Computed values

## Hf6Ge2B in No. 189
DFT (r2SCAN) results
DOS at the Fermi level: 0.41 per eV per atom

## CaCu3Mn3RuO12 in No. 148
r²SCAN+U results
DOS at the Fermi level: 0.20 per eV per atom

## TiV6W in No. 38
DFT (r2SCAN) results
DOS at the Fermi level: 1.21 per eV per atom

## TaPd5Al4 in No. 123
DFT (r2SCAN) results
DOS at the Fermi level: 0.41 per eV per atom